Computed values

We ran rVV10 on monoclinic SnPt2S2Se4 (space group Cm, no. 8) and found that its minimum optical phonon frequency ω_min at the Γ point (imaginary modes negative) is 65.90 1/cm. When Sr2CdAsSb (space group Cmc21) (+0.5% biaxial strain in the (010) plane) is calculated with r2SCAN, the minimum optical phonon frequency ω_min at the Γ point (imaginary modes negative) is 51.00 1/cm. When LaAlSi (space group P-6m2) (on the lattice of LaAlGe) is calculated with PBEsol, the minimum optical phonon frequency ω_min at the Γ point (imaginary modes negative) is 103.9 1/cm. When monoclinic Ni3Sn4 (space group C2/m, no. 12) is calculated with HSE06, the minimum optical phonon frequency ω_min at the Γ point (imaginary modes negative) is 98.63 1/cm. We ran PET-OMat-S (machine-learned potential) on orthorhombic In5As3SO2 (space group Pmm2, no. 25) and found that its minimum optical phonon frequency ω_min at the Γ point (imaginary modes negative) is 21.10 1/cm. We ran HSE06 on tetragonal NaAg4Br5 (space group I4/mmm, no. 139) and found that its minimum optical phonon frequency ω_min at the Γ point (imaginary modes negative) is 21.74 1/cm. When tetragonal TiTa2Al2 (space group P4/mbm, no. 127) is calculated with MACE-MPA-0 (machine-learned potential), the minimum optical phonon frequency ω_min at the Γ point (imaginary modes negative) is 69.31 1/cm. We ran PBEsol on rhombohedral PbSn4S5 (space group R-3m, no. 166) and found that its minimum optical phonon frequency ω_min at the Γ point (imaginary modes negative) is 36.55 1/cm. We ran r2SCAN on Na2ThP2 (space group P-3m1) (+1.5% uniaxial strain along [0001]) and found that its minimum optical phonon frequency ω_min at the Γ point (imaginary modes negative) is 117.6 1/cm, its mean electronic dielectric constant ε∞ is 8.088 and its orientationally averaged refractive index in the long-wavelength limit is 2.844. When rhombohedral Ra2AsI (space group R-3m, no. 166) (-2% uniaxial strain parallel to [11-20]) is calculated with r2SCAN, the minimum optical phonon frequency ω_min at the Γ point (imaginary modes negative) is 49.15 1/cm, the mean electronic dielectric constant ε∞ is 5.327 and the orientationally averaged refractive index in the long-wavelength limit is 2.308. We ran PBEsol on tetragonal Ti2HfNi (space group P4/mmm, no. 123) and found that its minimum optical phonon frequency ω_min at the Γ point (imaginary modes negative) is 119.2 1/cm, its 300 K lattice-scattering resistivity in the basal plane is 39.03 μΩ·cm, its ρph(300 K) along c is 47.17 μΩ·cm, its e-ph coupling constant is 0.528 and its electron mean free path at 300 K is 3.060 nm. When monoclinic SbNO (space group Cc, no. 9) is calculated with BEEF-vdW, the minimum optical phonon frequency ω_min at the Γ point (imaginary modes negative) is 128.2 1/cm. We ran r2SCAN+D3(BJ) on monoclinic Pd3TeS3Se2 (space group Cm, no. 8) (cell parameters taken from Pt3TeS3Se2) and found that its minimum optical phonon frequency ω_min at the Γ point (imaginary modes negative) is 73.15 1/cm. We ran HSE06 on Ag2GeS3 (space group Cc) (-1% biaxial strain in the (010) plane) and found that its minimum optical phonon frequency ω_min at the Γ point (imaginary modes negative) is 24.41 1/cm. We ran r2SCAN on orthorhombic CaAg2 (space group Imma, no. 74) (-3% (010) biaxial strain) and found that its minimum optical phonon frequency ω_min at the Γ point (imaginary modes negative) is 48.89 1/cm. We ran HSE06 on SrIr2Si2 (space group I4/mmm) and found that its minimum optical phonon frequency ω_min at the Γ point (imaginary modes negative) is 134.3 1/cm.